La2MgPt4Si3 (lanthanum magnesium platinum silicide) (P-4m2), (001) facet, top layer half a plane of Pt, then La and, on the other side, top layer half a plane of Pt, then MgSi | r2SCAN | averaged surface energy E_surf: 1.34 J m⁻² | average of the principal surface stresses (mean of both faces, tension positive): 1.1 N/m
Sc-Pd-Bi compound ScPd8Bi2 (Immm) | r2SCAN | bare conduction-electron plasma energy Ep: 4.10 eV | smallest principal Drude plasma energy ħω_p: 3.22 eV | Q_LSP (−ε′/ε″) at 633 nm: 0.19 | αs (opaque sample): 39 % | fraction of daylight transmitted by a 10-nm-thick film: 23 % | bandwidth of hyperbolic dispersion: 0.00 eV